Simulation summary

AgInSn (C2/m, No. 12) / PET-MAD-S 1.6 (machine-learned potential) / unit cell volume: 296.2 Å³ / number of formula units Z: 4
high quartz (silica) / GGA-PBE / cell volume V: 125.7 Å³ / number of atoms in the cell: 9
KHgUBr₆ (P-31c, No. 163) / r2SCAN+U / unit cell volume (18 atoms): 765.9 Å³ / volume per atom: 42.55 Å³
SmAgSe₂ (P-42₁m, No. 113) / r²SCAN / unit-cell volume (Z = 2): 206.3 Å³
Mg₄Se₃Te (Cm, No. 8) / SevenNet-l3i5+D3(BJ) (machine-learned potential) / unit cell volume (16 atoms): 439.4 Å³
SrNbNO₂ (I4cm, No. 108) / r²SCAN / unit cell volume: 268.3 Å³ / number of formula units Z: 4 / volume per atom: 13.42 Å³
lutetium oxide (R-3c, No. 167) / HSE / unit cell volume (hexagonal axes, 30 atoms): 411.7 Å³
Zr₂Cr₃Ni (Cmcm, No. 63) / r2SCAN+rVV10 / conventional cell volume: 377.8 Å³ / number of formula units Z: 4
NbNi (Pmma, No. 51) / PET-OMat-S (machine-learned potential) / volume of the conventional unit cell: 57.53 Å³ / number of atoms in the cell: 4 / volume per atom: 14.38 Å³
W₃SnS₆Se₂ (P3m1, No. 156) / rVV10 / unit cell volume (12 atoms): 244.1 Å³ / volume per atom: 20.34 Å³
iodine pentafluoride (Cmc2₁, No. 36) / PET-OMat-S+D3(BJ) (machine-learned potential) / unit cell volume: 407.4 Å³ / number of atoms in the cell: 24 / volume per atom: 16.98 Å³
CuGeP (Cc, No. 9) / r2SCAN+rVV10 / unit-cell volume: 207.0 Å³ / number of atoms in the cell: 12
Cu₂P (Fm-3m, No. 225) / r²SCAN / conventional cell volume (Z = 4): 161.5 Å³
In (I4/mmm) / PET-OMat-S (machine-learned potential) / cell volume: 54.92 Å³ / number of atoms in the cell: 2
zinc molybdate (P6₃mc, No. 186) / GGA-PBE / unit-cell volume (12 atoms): 314.3 Å³
MgNi₂ (Pnma, No. 62) / HSE12s / unit cell volume: 147.6 Å³ / number of formula units Z: 4